compound & space group & functional & result \\
\hline
CaFe$_{4}$Ge$_{6}$ & No. 121 & DFT-r2SCAN & ρ × λ (worst axis) 115 ×10⁻¹⁶ Ω m² \\
Ag$_{2}$ZnAl$_{3}$ & No. 194 & DFT-r2SCAN & ρ × λ (worst axis) 15.3 ×10⁻¹⁶ Ω m² \\
Ba4La3YTe8 & R-3m & r2SCAN+rVV10 & ρ × λ (worst axis) 28.8 ×10⁻¹⁶ Ω m² \\
ordered Zr$_{0.5}$Ti$_{0.5}$Pt$_{3}$ & No. 123 & DFT-r2SCAN & ρ × λ (worst axis) 58.1 ×10⁻¹⁶ Ω m² \\
MgRh$_{2}$Zn$_{2}$Ga$_{2}$ & No. 166 & DFT-r2SCAN & ρ × λ (worst axis) 16.3 ×10⁻¹⁶ Ω m² \\
ScMg2 & Cmcm & DFT-r2SCAN & ρ × λ (worst axis) 15.7 ×10⁻¹⁶ Ω m²; current spin polarization -19 % \\
Ag$_{2}$Ga$_{3}$Al$_{6}$ & No. 166 & DFT-r2SCAN & ρ × λ (worst axis) 12.6 ×10⁻¹⁶ Ω m² \\
Ni$_{5}$InSi & No. 123 & DFT-r2SCAN & ρ × λ (worst axis) 13.0 ×10⁻¹⁶ Ω m² \\
Co7Pt6 & R-3m & DFT-r2SCAN & ρ × λ (worst axis) 15.9 ×10⁻¹⁶ Ω m²; current spin polarization 51 % \\
CuCoIrO$_{6}$ & No. 2 & r2SCAN+U & ρ × λ (worst axis) 121 ×10⁻¹⁶ Ω m² \\
Y$_{2}$RuPtAl$_{4}$ & No. 38 & DFT-r2SCAN & ρ × λ (worst axis) 23.2 ×10⁻¹⁶ Ω m² \\
Ta$_{2}$NbB$_{4}$ & No. 71 & DFT-r2SCAN & ρ × λ (worst axis) 13.2 ×10⁻¹⁶ Ω m² \\
AuZn$_{2}$ & No. 63 & DFT-r2SCAN & ρ × λ (worst axis) 11.1 ×10⁻¹⁶ Ω m² \\
Mg$_{3}$HfZr$_{3}$ & No. 176 & DFT-r2SCAN & ρ × λ (worst axis) 43.3 ×10⁻¹⁶ Ω m² \\
FeRh3Zn2 & P4/mmm & DFT-r2SCAN & ρ × λ (worst axis) 40.4 ×10⁻¹⁶ Ω m² \\
La$_{5}$RhSn$_{2}$ & No. 55 & DFT-r2SCAN & ρ × λ (worst axis) 50.7 ×10⁻¹⁶ Ω m² \\
Th2Ga2Te & R-3m & r2SCAN+rVV10 & ρ × λ (worst axis) 43.6 ×10⁻¹⁶ Ω m² \\
LaYNi$_{3}$ & No. 63 & DFT-r2SCAN & ρ × λ (worst axis) 45.1 ×10⁻¹⁶ Ω m² \\
Nb2Co3Si & P63/mmc & DFT-r2SCAN & ρ × λ (worst axis) 17.8 ×10⁻¹⁶ Ω m² \\
PdBr3F & C2/m & DFT-r2SCAN & ρ × λ (worst axis) 113 ×10⁻¹⁶ Ω m² \\
Ag$_{2}$InS$_{3}$ & No. 43 & DFT-r2SCAN & ρ × λ (worst axis) 46.6 ×10⁻¹⁶ Ω m² \\
Mn$_{3}$OF$_{5}$ & No. 1 & r2SCAN+U & ρ × λ (worst axis) 224 ×10⁻¹⁶ Ω m²; current spin polarization 100 % \\
VCr$_{2}$Si & No. 131 & DFT-r2SCAN & ρ × λ (worst axis) 13.3 ×10⁻¹⁶ Ω m² \\
Sc$_{3}$Pd$_{12}$Zn & No. 123 & DFT-r2SCAN & ρ × λ (worst axis) 22.6 ×10⁻¹⁶ Ω m² \\